DFT results

MnS (P63/mmc) was studied in LDA (remark: not the ground state; doubtful: it relaxed to a cell whose proportions differ from the given one's by over 8%), where its volume of the unit cell (4 atoms) equals 48.25 Å³.

cubic HfPdCuGa (F4̄3m) was studied in LDA, where its conventional cell volume (Z = 4) equals 235.0 Å³.

Within r2SCAN, Na2CdS2 (P-4m2) is found to have a conventional cell volume of 127.5 Å³, a number of formula units Z of 1 and a volume per atom of 25.50 Å³.

triclinic Ba₂Cu₂O₃ (P1̄) was studied in HSE06, where its unit-cell volume (7 atoms) equals 149.3 Å³ and its volume per atom equals 21.33 Å³.

Within r2SCAN+rVV10, triclinic NaLi₃Zn₂Cl₈ (P1) is found to have a cell volume V of 332.5 Å³ and a number of atoms in the cell of 14.

monoclinic Be₄ReN₅ (Cc) was studied in r2SCAN, where its unit cell volume (Z = 4) equals 343.6 Å³.

Within r2SCAN, tetragonal YInN₂ (I4₁/amd) is found to have a volume of the unit cell (16 atoms) of 219.7 Å³ and a volume per atom of 13.73 Å³.

Within MACE-MPA-0+D3(BJ) (machine-learned potential), LaScO3 (P-3m1) is found to have a unit-cell volume of 136.2 Å³ and a number of formula units Z of 2.

rhombohedral PbB₂SiO₆ (R3̄) was studied in r2SCAN+rVV10, where its cell volume V (hexagonal axes) equals 308.6 Å³, its number of formula units Z equals 3 and its volume per atom equals 10.29 Å³.

Within r2SCAN, tetragonal MnAu (P4/mmm) is found to have a unit cell volume (2 atoms) of 32.92 Å³.

Within r2SCAN, orthorhombic Ga₄AlAs₃Sb₂ (Imm2) is found to have a unit-cell volume of 502.3 Å³, a number of formula units Z of 2 and a volume per atom of 25.11 Å³.

Within MACE-MPA-0 (machine-learned potential), Si-III is found to have a cell volume (16 atoms) of 294.5 Å³.